First-principles data

compound  symmetry  functional  convex hull distance ΔE<sub>hull</sub> [meV atom⁻¹]  cohesive energy (E<sub>coh</sub>) [eV per atom]  DOS at the Fermi level [per eV per atom]  bare electronic specific heat coefficient γ [mJ/(mol K²)]  ρ [g/cm³]
Al<sub>5</sub>CoNb  P4/mmm, no. 123  r²SCAN  93  4.53  0.43  7.07  4.48